According to DFT (PBEsol), tetragonal InCoZrMg in P4_2/mmc has a volume of the conventional unit cell of 138.4 Å³ and a number of formula units Z of 2.